Calculated properties

According to PBE, double perovskite cesium silver indium bromide (Fm-3m, no. 225) has a unit-cell volume of 1409 Å³ and a number of atoms in the cell of 40.
According to r2SCAN, intermetallic NbMo4Pt2Rh (P-4m2, no. 115) has a cell volume V (8 atoms) of 125.4 Å³ and a volume per atom of 15.68 Å³.